{"formula": "MnCrTeSeI", "sg": "Pnma", "xc": "r²SCAN+rVV10", "density [g/cm³]": 5.62, "cohesive energy [eV/atom]": 3.45}
{"formula": "trigonal BV2", "sg": "P-3m1", "xc": "DFT-PBEsol", "density [g/cm³]": 5.628, "mean distance to the nearest neighbour [Å]": 2.086, "lattice constant a [Å]": 2.909, "lattice constant c [Å]": 4.537, "mean distance from the B site to its 6 nearest neighbours [Å]": 2.086}
{"formula": "KLi5O3", "sg": "P4/nmm", "xc": "r²SCAN+rVV10", "density [g/cm³]": 2.35, "energy above competing phases [meV/atom]": 20, "cohesive energy [eV/atom]": 3.81}
{"formula": "β-cristobalite SiO2", "sg": "I-42d", "xc": "DFT-PBEsol", "density [g/cm³]": 2.166, "mean distance to the nearest neighbour [Å]": 1.621, "lattice constant a [Å]": 5.005, "lattice constant c [Å]": 7.353, "shortest distance from Si to another atom [Å]": 1.621, "experiment": "a = 5.07, c = 7.17 Å (β-cristobalite); SiO2 (hexagonal quartz-like): density 2.65 g/cm³"}
{"formula": "cubic MnCo", "sg": "Pm-3m", "xc": "DFT-r2SCAN", "density [g/cm³]": 8.25, "cohesive energy [eV/atom]": 4.10, "states at Fermi level [per eV per atom]": 0.74}
{"formula": "Be3As2", "sg": "P-4m2", "xc": "DFT-r2SCAN", "density [g/cm³]": 4.00, "energy above competing phases [meV/atom]": 11, "cohesive energy [eV/atom]": 3.59}
{"formula": "tetragonal Ta2RhIrSn2", "sg": "P-4m2", "xc": "r²SCAN+rVV10", "density [g/cm³]": 12.72, "energy above competing phases [meV/atom]": -1, "cohesive energy [eV/atom]": 6.74}
{"formula": "orthorhombic Mn2SnS4", "sg": "Cmmm", "xc": "DFT-r2SCAN", "density [g/cm³]": 4.21, "energy above competing phases [meV/atom]": 19, "cohesive energy [eV/atom]": 3.91, "experiment": "Mn2SnS4 (tetragonal): density 4.15 g/cm³ (calculated from X-ray cell)"}
{"formula": "rhombohedral KNiF6", "sg": "R-3m", "xc": "r²SCAN+U", "density [g/cm³]": 3.19}
{"formula": "rhombohedral K3LuBr6", "sg": "R3", "xc": "r²SCAN+rVV10", "density [g/cm³]": 3.55, "energy above competing phases [meV/atom]": 32, "cohesive energy [eV/atom]": 3.64}
{"formula": "KTl2GaF6", "sg": "R-3", "xc": "r²SCAN+rVV10", "density [g/cm³]": 6.34, "cohesive energy [eV/atom]": 4.03}
{"formula": "tetragonal NaCu2P2", "sg": "I4/mmm", "xc": "r²SCAN+rVV10", "density [g/cm³]": 4.78, "energy above competing phases [meV/atom]": -53, "cohesive energy [eV/atom]": 3.67, "states at Fermi level [per eV per atom]": 0.20}
{"formula": "Zr3Ti2Sb3S", "sg": "P63/mcm", "xc": "DFT-r2SCAN", "density [g/cm³]": 7.18, "energy above competing phases [meV/atom]": 15, "cohesive energy [eV/atom]": 5.07, "states at Fermi level [per eV per atom]": 0.63}
{"formula": "tetragonal LaAlSn", "sg": "I41md", "xc": "DFT-r2SCAN", "density [g/cm³]": 5.83, "energy above competing phases [meV/atom]": -9, "cohesive energy [eV/atom]": 4.28, "states at Fermi level [per eV per atom]": 0.14}
{"formula": "Mg2PdH", "sg": "I4/mcm", "xc": "DFT-PBE", "density [g/cm³]": 4.41, "energy above competing phases [meV/atom]": 74, "cohesive energy [eV/atom]": 2.62, "states at Fermi level [per eV per atom]": 0.23}
{"formula": "tetragonal Li6NI3", "sg": "I4/m", "xc": "DFT-r2SCAN", "density [g/cm³]": 3.36, "energy above competing phases [meV/atom]": 15, "cohesive energy [eV/atom]": 2.82}
{"formula": "tetragonal BaZnPF", "sg": "P4/nmm", "xc": "DFT-r2SCAN", "density [g/cm³]": 5.15, "energy above competing phases [meV/atom]": -14, "cohesive energy [eV/atom]": 4.05}
{"formula": "orthorhombic ScCoH4", "sg": "Cmcm", "xc": "DFT-r2SCAN", "density [g/cm³]": 4.17, "cohesive energy [eV/atom]": 3.44, "states at Fermi level [per eV per atom]": 0.29}
{"formula": "tetragonal EuLu3Al4", "sg": "I4/mmm", "xc": "DFT-PBE", "density [g/cm³]": 7.18, "energy above competing phases [meV/atom]": 33, "cohesive energy [eV/atom]": 3.87, "states at Fermi level [per eV per atom]": 0.56}
{"formula": "trigonal KScCr2O8", "sg": "P-3", "xc": "DFT-r2SCAN", "density [g/cm³]": 2.71, "energy above competing phases [meV/atom]": -64, "cohesive energy [eV/atom]": 5.25}
{"formula": "Cs2InTe2Se2", "sg": "P-4m2", "xc": "r²SCAN+rVV10", "density [g/cm³]": 5.16, "energy above competing phases [meV/atom]": 72, "cohesive energy [eV/atom]": 3.01, "states at Fermi level [per eV per atom]": 0.18}
{"formula": "trigonal BiSnBr2", "sg": "P-3m1", "xc": "r²SCAN+rVV10", "density [g/cm³]": 5.79, "energy above competing phases [meV/atom]": 63, "cohesive energy [eV/atom]": 2.80}
{"formula": "tetragonal PdF2", "xc": "DFT-PBEsol", "density [g/cm³]": 5.986, "mean distance to the nearest neighbour [Å]": 2.080, "lattice constant a [Å]": 4.811, "lattice constant c [Å]": 3.462, "mean distance from the Pd site to its 6 nearest neighbours [Å]": 2.145, "experiment": "density 5.76 g/cm³ (tetragonal, 298 K), a = 4.931, c = 3.367 Å (rutile)"}
{"formula": "wurtzite HgS", "sg": "P63mc", "xc": "DFT-PBEsol", "density [g/cm³]": 7.564, "mean distance to the nearest neighbour [Å]": 2.547, "lattice constant a [Å]": 4.167, "lattice constant c [Å]": 6.795, "mean distance from the Hg site to its 4 nearest neighbours [Å]": 2.550, "experiment": "HgS (phase not stated): density 7.73 g/cm³"}
{"formula": "rhombohedral CaNi3", "sg": "R-3m", "xc": "DFT-r2SCAN", "density [g/cm³]": 6.33, "energy above competing phases [meV/atom]": -6, "cohesive energy [eV/atom]": 4.13, "states at Fermi level [per eV per atom]": 0.69}
{"formula": "monoclinic Zr11Te8", "sg": "P2/m", "xc": "r²SCAN+rVV10", "density [g/cm³]": 7.37, "energy above competing phases [meV/atom]": 22, "cohesive energy [eV/atom]": 5.43, "states at Fermi level [per eV per atom]": 0.47}
{"formula": "cubic Sc3AgN", "sg": "Pm-3m", "xc": "DFT-PBEsol", "density [g/cm³]": 5.073, "mean distance to the nearest neighbour [Å]": 2.372, "lattice constant a [Å]": 4.380, "mean distance from the Ag site to its 12 nearest neighbours [Å]": 3.097}
{"formula": "In2Ga3Se3", "sg": "P-3", "xc": "r²SCAN+rVV10", "density [g/cm³]": 5.44, "energy above competing phases [meV/atom]": 50, "cohesive energy [eV/atom]": 3.27, "states at Fermi level [per eV per atom]": 0.13}
{"formula": "rhombohedral Ba3Y4O9", "sg": "R32", "xc": "DFT-r2SCAN", "density [g/cm³]": 5.54, "energy above competing phases [meV/atom]": 24, "cohesive energy [eV/atom]": 6.46}
{"formula": "rhombohedral NaPd", "sg": "R-3m", "xc": "DFT-r2SCAN", "density [g/cm³]": 5.41, "cohesive energy [eV/atom]": 2.64, "states at Fermi level [per eV per atom]": 0.182}
{"formula": "Na2AuC6", "sg": "P-3m1", "xc": "DFT-PBE", "density [g/cm³]": 3.74, "energy above competing phases [meV/atom]": 56, "cohesive energy [eV/atom]": 5.86, "states at Fermi level [per eV per atom]": 0.26}
{"formula": "orthorhombic Bi2O3", "sg": "Cmc21", "xc": "r²SCAN+rVV10", "density [g/cm³]": 8.96, "energy above competing phases [meV/atom]": 109, "cohesive energy [eV/atom]": 3.96, "experiment": "Bi2O3 (P21/c): cohesive energy 3.61 eV per atom (heats of formation); Bi2O3 (α, P21/c): density 9.2 g/cm³ (directly measured density)"}